DFT results

With DFT-PBEsol, we obtain for Heusler MnRu2Si a volume of the unit cell (16 atoms) of 199.8 Å³ and a volume per atom of 12.49 Å³.
With Stillinger-Weber (force field), we obtain for Cd2SSe2Zn (Cm) a volume of the unit cell of 300.0 Å³ and a number of formula units Z of 2.
Calculations on Y2GeBr2 (P-3m1) with rev-vdW-DF2 yield a volume of the unit cell of 143.0 Å³, a number of formula units Z of 1 and a volume per atom of 28.60 Å³.
With DFT (r2SCAN), we obtain for AgBi2KO4 (C2/m) a volume of the unit cell (16 atoms) of 316.0 Å³.